First-principles data

BaMgAsH [P3m1] | DFT-PBEsol | calculated Eg (direct): 1.927 eV
Pd₆Cu₅Ge [Cmmm] | DFT (r2SCAN) | bare conduction-electron plasma energy Ep: 4.52 eV | lowest bare plasma energy over all polarisations: 4.34 eV | plasmonic quality factor −ε1/ε2 at 633 nm: 0.52 | αs (opaque sample): 36 % | daylight transmission at 10 nm thickness: 28 % | hyperbolic window width: 0.00 eV